Calculated properties

Tl2Se3 (P61); r²SCAN; unit cell volume (30 atoms) 944.4 Å³; volume per atom 31.48 Å³
GeW (P-6m2); PET-OMat-S (machine-learned potential); conventional cell volume 31.86 Å³; number of formula units Z 1
Ga4Sr (Fmmm); PET-OMAD-S (machine-learned potential); unit cell volume 410.9 Å³; number of atoms in the cell 20
Mg6SSe5 (Cm); GGA-PBEsol; conventional cell volume (24 atoms) 612.0 Å³
Hf4B2BiS (P-6m2); r²SCAN; unit cell volume (Z = 1) 139.8 Å³
HgS3Se2Zn4 (Imm2); r²SCAN; volume of the conventional unit cell 440.4 Å³; number of formula units Z 2
Al4NP3 (Amm2); r²SCAN; cell volume V (Z = 2) 280.6 Å³; volume per atom 17.54 Å³
dolomite-type B2O6SnSr; GGA-PBE; unit cell volume (hexagonal axes, 30 atoms) 370.4 Å³
AuCuPd4Sn2 (Pmmm); PET-OMat-S (machine-learned potential); unit cell volume (8 atoms) 133.0 Å³
AsCuGa2S2 (I-4m2); r²SCAN; volume of the unit cell 239.6 Å³; number of atoms in the cell 12
ScTe (P6_3mc); GGA-PBEsol; cell volume V (4 atoms) 126.7 Å³
Co2GeRuSi2 (P4mm); r²SCAN; cell volume 70.29 Å³; number of formula units Z 1